Simulation summary

Calculations on orthorhombic Tl4F3Br (Pmmm) with SevenNet-l3i5 (machine-learned potential) yield a conventional cell volume of 215.6 Å³ and a number of formula units Z of 1.
With r2SCAN, we obtain for double perovskite Ca2ScTaO6 a conventional cell volume of 243.8 Å³ and a number of atoms in the cell of 20.
With r2SCAN, we obtain for orthorhombic Ta3MoB8 (Fmmm) a conventional cell volume (48 atoms) of 433.0 Å³ and a volume per atom of 9.020 Å³.
Calculations on Ta4ReN3 (P-6m2) with r2SCAN yield a conventional cell volume of 97.60 Å³ and a number of atoms in the cell of 8.
With r2SCAN+rVV10, we obtain for monoclinic Li2Ga7 (C2/m) a conventional cell volume (36 atoms) of 670.3 Å³.
Calculations on tetragonal HfTe2 (I-42d) with PBEsol yield a conventional cell volume of 441.0 Å³ and a number of formula units Z of 4.
Calculations on orthorhombic SrYAuTe3 (Cmcm) with r2SCAN+rVV10 yield a conventional cell volume (24 atoms) of 723.1 Å³.
With PET-OMAD-S (machine-learned potential), we obtain for orthorhombic Li2ScInTe4 (Fdd2) a conventional cell volume of 1637 Å³ and a number of atoms in the cell of 64.